According to r²SCAN, Ag₂La₂O₂TeSe (#99) has an E(VB) − E(VB−1) of 0.00 eV.
At the r²SCAN level, GdLi₃P₂ (#164) (at 300 K) shows a lattice thermal conductivity along the a axis of 4.3 W m-1 K-1, a lattice thermal conductivity κ_l in the b direction of 4.3 W m-1 K-1 and a lattice thermal conductivity along the c axis of 3.8 W m-1 K-1.
According to LDA, RhTiLiSi (#216) has a m_e* of 0.69 m0.
According to PET-OMat-S (machine-learned potential), GaAlY (#187) has a heat of formation of -0.59 eV per atom.